DFT results

According to r2SCAN meta-GGA, Ti8CrGe2 (Immm) has a largest sphere-integrated spin magnetic moment of 0.81 μB.